DFT results

Pt3CuZn4 (space group Cmcm) / PBEsol / electronic DOS in a window of about ±0.4 eV centered on the Fermi energy 0.256 states/eV per atom
PrMn2Ge2 (space group I4/mmm) / r2SCAN / electric field gradient V_zz at Mn -0.13 ×10²¹ V/m² / EFG asymmetry parameter η at the Mn site 0.96 / Mn quadrupolar coupling magnitude 1.03 MHz / position of the highest-frequency peak in the manganese NQR spectrum 0.273 MHz / electric field gradient V_zz at Ge 10.8 ×10²¹ V/m² / EFG asymmetry parameter η at the Ge site 0.00
SrVP2O8 (space group C2/m) / HSE12s (remark: doubtful) / hole conductivity effective mass (directional harmonic mean) 2.550 mₑ
Nb2CoGa3 (space group P63/mmc) / r2SCAN / product of resistivity and electron mean free path along the least favourable axis 57.4 ×10⁻¹⁶ Ω m²
Cs5GeSbAs2 (space group Pnma) / r2SCAN / LTC in the direction of easiest heat flow at 300 K from the phonon Boltzmann equation at the r2SCAN level 0.28 W m-1 K-1
I4/mmm WSi2(001) on I41/a NbO2(101) / r²SCAN+rVV10 with HSE06 band edges (remark: this method failed a lab check: a barrier's change between two metals on one substrate) / Schottky barrier to the conduction band 0.46 eV / Schottky barrier to the valence band 1.06 eV
MgBi2ZrO6 (space group R-3) / DD-RSH-CAM / calculated energy gap 4.46 eV
bixbyite In2O3 (space group Ia-3), +3% biaxial strain in the (111) plane / PBEsol (remark: doubtful) / static dielectric constant κ 12.5